Simulation summary

| Formula | Space group | Functional | Rms displacement at 298 K (Rb, c) [Å] | Rms displacement at 298 K (Rb, perpendicular to c) [Å] | Rms displacement at 298 K (Na, c) [Å] | Rms displacement at 298 K (Na, perpendicular to c) [Å] | Rms displacement at 298 K (Rh, c) [Å] | Rms displacement at 298 K (Rh, perpendicular to c) [Å] |
|---|---|---|---|---|---|---|---|---|
| Rb2NaRhH6 | P-3m1 | r²SCAN | 0.194 | 0.151 | 0.128 | 0.181 | 0.123 | 0.126 |